* Ta<sub>8</sub>Nb<sub>5</sub> (P-1), neutral niobium on the tantalum site (Nb<sub>Ta</sub>) (site 4 of 4), 26 atoms per supercell: GGA-PBEsol DOS near E<sub>F</sub> (about ±0.4 eV) 1.303 states/eV per atom
* Ge<sub>0.27</sub>Sb<sub>0.13</sub>Se<sub>0.318</sub>S<sub>0.282</sub> glass: HSE06 hybrid DFT (remark: a learned potential made the glass) calculated E<sub>g</sub> (without band tails) 2.238 eV
* cubic YbHg(100) deposited on tetragonal strontium molybdate (001): r2SCAN+rVV10 (remark: this method failed a lab check: work of separation) work of interfacial separation 1.55 J/m^2
* VNiRh<sub>6</sub> (I4/mmm): r2SCAN meta-GGA V/N 13 Å^3/atom